First-principles data

compound, space group, method, calculated band gap [eV]
BaPdPt2Si2, P-3m1, hybrid DFT (HSE06), 0.00
CaNi4Si6, I-42m, hybrid DFT (HSE06), 0.00